We ran DD-r2SCANH on W2BiSmO9 [Pnma] (geometry optimized with r2SCAN) (remark: 4f levels left out) and found that its calculated E_g^dir is 5.36 eV.